DFT results

Formula & Space group & System & Method & Remark & Result \\
\hline
sodium ozonide & P2$_1$, monoclinic & at 5 GPa & GGA-PBEsol & doubtful: the cell's symmetry or starting geometry may have kept it from a lower structure & lowest optical phonon at the zone centre (negative if imaginary) 75.66 cm⁻¹ \\
Mg2AlCr3S8 & R-3m & temperature: 300 & GGA-PBEsol & without scattering by spins & lattice thermal conductivity in its best direction at 300 K by the Boltzmann equation in PBEsol 15.95 W/(m K); mean lattice thermal conductivity with one isotope of each element at 300 K by the Boltzmann equation in PBEsol 15.71 W/(m K); lattice thermal conductivity along a at 300 K by the Boltzmann equation in PBEsol 15.95 W/(m K); lattice thermal conductivity along b at 300 K by the Boltzmann equation in PBEsol 15.95 W/(m K); lattice thermal conductivity along c at 300 K by the Boltzmann equation in PBEsol 14.68 W/(m K) \\
LaTaIr2Al & I-4m2 & - & r²SCAN & - & reflectance (450 nm) 47 %; reflectance (550 nm) 44 %; reflectance (633 nm) 50 %; reflectance (650 nm) 51 % \\
Mn2 O6 V1 & P4$_2$/mnm, tetragonal & - & r2SCAN+U with the gap of HSE06, with independent particles & - & film's extinction coefficient k at 365 nm 0.67; film's refractive index n at 365 nm 3.20 \\
Ba1 Rh2 Sb1 & R$\bar{3}$m, rhombohedral & (11$\bar{2}$0)-oriented surface, 6.7 Å film & GGA-PBEsol & - & work function 3.6 eV \\
Co3 Mn5 & Cmmm, orthorhombic & (110)-oriented surface, terminated by 2 Mn over Co and, on the other side, terminated by Co over Mn & r²SCAN & - & mean surface energy 2.39 J/m²; mean tensile surface stress averaged over directions 0.7 N/m \\
Cu1 Ga1 Ge1 Te4 & I$\bar{4}$, tetragonal & - & r2SCAN and r2SCAN+rVV10 & signs depend on the cell's orientation & ions' part of the Pockels coefficient (r41) 0.43 pm/V; ions' part of the Pockels coefficient (r63) 0.27 pm/V; ions' part of the Pockels coefficient (r51) 1.19 pm/V; ions' part of the Pockels coefficient (r13) 0.11 pm/V \\
Cl6 K1 Mg1 Np1 & P$\bar{3}$1c, trigonal & - & r2SCAN+U & - & energy above hull 45 meV/atom; density 3.10 g/cm³ \\
amorphous Si77Y14Ta9 oxide & - & - & HSE & a learned potential made the glass & computed gap with tail states 5.592 eV \\
As16 Hg3 Mg1 & P1, triclinic & - & r²SCAN & - & net moment 0.0 μB per atom \\
scheelite-type LuVO4 & I41/a & (001) surface & r²SCAN & - & surface energy 0.9 J/m² \\
SbSiSe3 & R-3 & - & r2SCAN+rVV10 and r2SCAN & - & mean longitudinal polar phonon 21 meV \\